Calculated properties

Formula; Space group; Functional; Exfoliation energy without layer relaxation [meV Å⁻²]; Basal spacing of the crystal [angstrom]; Shortest interlayer contact [angstrom]
monoclinic Bi5LaO9; Cm; r2SCAN+rVV10; 94.1; 9.08; 2.81